{"compound": "Fr2ReCl6", "space_group": "Fm-3m", "method": "DFT-HSE06", "theoretical band gap [eV]": 3.02}
{"compound": "BaCaHgSb2", "space_group": "Cmc21", "method": "r2SCAN+rVV10", "theoretical band gap [eV]": 0.41}
{"compound": "Mg0.75Zn0.25GeAs2", "space_group": "I-42d, No. 122", "system": "statistically disordered mixed crystal", "method": "DFT-HSE06", "theoretical band gap [eV]": 1.34}
{"compound": "monoclinic InCoBa2O5", "space_group": "P21, No. 4", "method": "r2SCAN+U", "theoretical band gap [eV]": 2.05}